Computed values

Q: What does r²SCAN give for Pd2B (space group Pnnm, no. 58)?
A: The formation energy is -0.3 eV per atom.